| compound | symmetry | case | measured | theory | remark | mean electronic relative permittivity | long-wavelength refractive index (mean over directions) |
|---|---|---|---|---|---|---|---|
| cubic As₄IrRh₃Zr₄ | #215 | - | - | DFT (PBEsol) | doubtful | 17.00 | 4.124 |
| monoclinic Be₃CdMg₂Se₆ | #5 | - | - | DFT (PBEsol) | - | 5.973 | 2.444 |
| hexagonal MoO₃ | #173 | +2.4% (10-10) biaxial strain, out-of-plane dimension fixed | unstrained MoO3 (Pnma): electronic permittivity 5.7, refractive index 2.3 | HLE16 | - | 5.344 | 2.312 |
| monoclinic InO₄Sb | #14 | - | - | r2SCAN meta-GGA | - | 4.160 | 2.040 |
| orthorhombic Al₅AsSb₄ | #44 | - | - | HLE16 | doubtful | 9.582 | 3.095 |
| LiBa4CuC2O10 | I-42m | - | - | r²SCAN+D3(BJ) | - | 3.652 | 1.911 |
| tetragonal CdNaO₄P | #82 | (100) in-plane biaxial strain of +1.5% | - | r²SCAN+D3(BJ) | - | 2.446 | 1.564 |
| monoclinic F₆SrTe | #12 | - | - | r2SCAN meta-GGA | - | 2.053 | 1.433 |